Calculated properties

vanadium(V) oxide (V$_{2}$O$_{5}$) (space group I4/mmm) by RPBE => unit cell volume 221.5 Å³, number of formula units Z 2
SrPt2ZnAl (space group I-4m2) by r²SCAN => unit cell volume 197.4 Å³, number of formula units Z 2
VN (space group P63/mmc) by GGA-PBEsol => unit cell volume (Z = 2) 33.18 Å³
CuAg$_{2}$ (space group Fmmm) by MACE-MPA-0 (machine-learned potential) (remark: doubtful: the cells may differ in a second way, such as a distortion that only some of them made, so their differences needn't come from the stated change) => unit cell volume (12 atoms) 192.5 Å³
NbPtGe (space group P2$_{1}$/m) by r²SCAN => unit cell volume 290.3 Å³, number of formula units Z 6, volume per atom 16.13 Å³
Ba2CaCu2Si2 (space group Immm) by r²SCAN+rVV10 => unit cell volume (14 atoms) 372.4 Å³
BaSrRu2O6 (space group P4/mmm) by GGA-PBEsol => unit cell volume 122.9 Å³, number of formula units Z 1
bismuth triiodide (BiI$_{3}$) (space group P$\bar{3}$1m) by PET-OMat-S+D3(BJ) (machine-learned potential) => unit cell volume (Z = 2) 339.2 Å³
TaW2Cu (space group Fm-3m) by EAM (force field) => unit cell volume (16 atoms) 248.5 Å³
alpha-ThSi2-type lanthanum disilicide by r²SCAN => unit cell volume (Z = 4) 261.5 Å³
LaAuAl$_{2}$Ge (space group I4mm) by GGA-PBE => unit cell volume 209.0 Å³, number of atoms in the cell 10
Li$_{2}$InAlSe$_{2}$S$_{2}$ (space group C2) by MACE-MPA-0 (machine-learned potential) => unit cell volume 375.0 Å³, number of formula units Z 2
MgScPtCu (space group F-43m) by r²SCAN => unit cell volume (16 atoms) 261.4 Å³
LiZnAs (space group R-3m) by r²SCAN+rVV10 => unit cell volume (hexagonal axes, 18 atoms) 354.3 Å³
NaLiCr$_{2}$O$_{4}$ (space group P2) by PBE+U => unit cell volume (8 atoms) 80.40 Å³
Mn$_{5}$Be$_{2}$P (space group I4/mcm) by r²SCAN => unit cell volume 374.7 Å³, number of atoms in the cell 32, volume per atom 11.71 Å³